DFT results

compound & space group & functional & result \\
\hline
La2AsBi & C2/m & PBEsol & cell volume 255.4 Å³; number of atoms in the cell 8; volume per atom 31.93 Å³ \\
WZrN$_2$ & P$\bar{3}$m1 & SevenNet-0 (machine-learned potential) & conventional cell volume 43.81 Å³; number of atoms in the cell 4 \\
InLuZn & P-62m & r²SCAN & volume of the unit cell (Z = 3) 189.3 Å³ \\
CdZnTe$_2$ & P$\bar{4}$m2 & PET-MAD-S 1.6 (machine-learned potential) & cell volume V 126.8 Å³; number of atoms in the cell 4 \\